formula	space group	functional	result
InBSb2	R3m	DFT-PBEsol	cell volume (hexagonal axes, 12 atoms) 305.8 Å³; volume per atom 25.48 Å³
CaNi4S2O6	P-3m1	HSE03	unit-cell volume 164.2 Å³; number of formula units Z 1
Rh5Mg	Cmmm	DFT-r2SCAN	conventional cell volume (12 atoms) 169.0 Å³
AuAg2Li3F6	C2/m	DFT-PBEsol	volume of the unit cell 282.9 Å³; number of atoms in the cell 24
GeSi5C6	P31m	GFN1-xTB (tight binding)	unit cell volume 137.6 Å³; number of formula units Z 1
C3H10CdCl3N	Pnma	r²SCAN+rVV10	unit cell volume (72 atoms) 828.0 Å³; volume per atom 11.50 Å³
ScKFr2I6	Fm-3m	DFT-PBEsol	volume of the unit cell 1840 Å³; number of atoms in the cell 40
RhMg2Ca	Pnma	PET-MAD-S 1.6 (machine-learned potential)	unit cell volume (16 atoms) 346.6 Å³; volume per atom 21.66 Å³
thallium lead triiodide	Cmcm	DFT-r2SCAN	cell volume (Z = 4) 844.6 Å³
Zn2Si	Fm-3m	DFT-HSE06	unit-cell volume (Z = 4) 206.0 Å³
PbSn2Ca3Te6	C2/m	N12	unit cell volume (Z = 2) 767.4 Å³
tetragonal Heusler SnFeRh2	-	r²SCAN0	cell volume V 117.8 Å³; number of atoms in the cell 8
NbTaZrN	P4/nmm	r²SCAN+D3(BJ)-ATM	unit cell volume 122.1 Å³; number of atoms in the cell 8
ZrHf2Ca3N6	C2/m	DFT-r2SCAN	unit cell volume 314.2 Å³; number of atoms in the cell 24
Zn3Cd3MgSe7	R3m	DFT (LDA)	unit cell volume (hexagonal axes) 1047 Å³; number of formula units Z 3
PdZr2Ge2	P4/mbm	SevenNet-l3i5 (machine-learned potential)	cell volume (Z = 2) 183.2 Å³
AuBa2As	Fm-3m	DFT-PBEsol	cell volume 484.7 Å³; number of formula units Z 4
In8Te3Se3S2	Pm	PBE+D3(BJ)	volume of the unit cell 491.6 Å³; number of formula units Z 1
CuAu-ordered Ga2PAs	P-4m2	DFT-r2SCAN	conventional cell volume (4 atoms) 85.91 Å³; volume per atom 21.48 Å³
Fe3LiK2Se4	C2/m	DFT-r2SCAN	cell volume V 896.4 Å³; number of atoms in the cell 40; volume per atom 22.41 Å³
InCdAgSe3	Cm	MACE-MPA-0+D3(BJ) (machine-learned potential)	unit cell volume 338.8 Å³; number of formula units Z 2
LaBi(BO3)2	Pc	DFT-PBE	unit-cell volume 253.0 Å³; number of formula units Z 2
TiZrN2	P4/mmm	DFT-PBE	unit cell volume 43.86 Å³; number of formula units Z 1; volume per atom 10.97 Å³
SnCu2MgTe4	I-42m	r²SCANh	cell volume 477.0 Å³; number of formula units Z 2
TiNbZrN3	P-3m1	SevenNet-l3i5 (machine-learned potential)	unit cell volume 130.4 Å³; number of atoms in the cell 12; volume per atom 10.87 Å³
Ru3W	I4/mmm	MACE-MPA-0 (machine-learned potential)	volume of the conventional unit cell 233.0 Å³; number of atoms in the cell 16
ZrP2O6F2	P-3m1	SevenNet-0+D3(BJ) (machine-learned potential)	cell volume V 150.3 Å³; number of formula units Z 1
cubic argentous oxide	Pn-3m	DFT-r2SCAN	cell volume (Z = 2) 107.4 Å³
Ag6GeCrS8	Pm	PET-OMAD-S (machine-learned potential)	volume of the unit cell 337.7 Å³; number of formula units Z 1; volume per atom 21.11 Å³
BiCuSbCl	P3m1	DFT (LDA)	cell volume 113.8 Å³; number of atoms in the cell 4; volume per atom 28.45 Å³
V2HfN	Cmc21	DFT-r2SCAN	volume of the unit cell 212.2 Å³; number of formula units Z 4; volume per atom 13.27 Å³
InAl3N2Sb2	R3m	DFT-r2SCAN	unit cell volume (hexagonal axes) 484.9 Å³; number of formula units Z 3